{"formula": "monoclinic HfMn3Fe3SiGe5", "sg": "No. 3", "xc": "MACE-MPA-0 (machine-learned potential)", "volume of the conventional unit cell (13 atoms) [Å³]": 178.8}
{"formula": "tetragonal Pt5AgSe", "sg": "No. 123", "xc": "SevenNet-0 (machine-learned potential)", "cell volume [Å³]": 117.6, "number of formula units Z": 1}
{"formula": "triclinic C10H40Mn2N10S6Sn2", "sg": "No. 2", "xc": "r2SCAN+rVV10", "cell volume V [Å³]": 728.0, "number of atoms in the cell": 70}
{"formula": "tetragonal LaPd2Sb2", "sg": "No. 129", "xc": "DFT (r2SCAN)", "cell volume V [Å³]": 229.9, "number of formula units Z": 2}
{"formula": "monoclinic K2GaCoO4", "sg": "No. 6", "xc": "DFT (r2SCAN)", "unit cell volume (Z = 1) [Å³]": 138.8}
{"formula": "monoclinic ordered Sn0.5Ge0.5BrI", "sg": "No. 10", "xc": "rVV10", "unit cell volume (6 atoms) [Å³]": 212.6}
{"formula": "hexagonal AuBi", "sg": "No. 194", "xc": "r2SCAN+SOC", "volume of the unit cell (4 atoms) [Å³]": 103.1}
{"formula": "orthorhombic TaW3Ru2", "sg": "No. 65", "xc": "PET-OMat-S (machine-learned potential)", "unit cell volume (12 atoms) [Å³]": 189.2}